First-principles data

compound	space group	functional	electron band mass [m₀]
LiCu2F5	Cmcm	r2SCAN meta-GGA	7.60
BaBi15Ti12O48	#1	r2SCAN meta-GGA	24.00
SrMoON2	#26	r2SCAN meta-GGA	0.80
Sr2La2MgMnO8	#123	r²SCAN+U	0.43